First-principles data

Task: estimate the GGA-PBEsol result for SbAlO3 in Cm (on the lattice of SbGaO3).
Answer: electron effective mass 0.43 electron masses

Task: estimate the rSCAN result for B3Sb2As in P3m1.
Answer: electron effective mass 0.30 electron masses

Task: estimate the r²SCAN result for melilite-type Pr2Be2GeO7.
Answer: electron effective mass 0.55 electron masses

Task: estimate the r²SCAN result for NaAc2NbO6 in P21/c.
Answer: electron effective mass 2.50 electron masses